Computed values

- trigonal CuGeAsTe (P-3m1): r2SCAN+rVV10 conventional cell volume (8 atoms) 190.8 Å³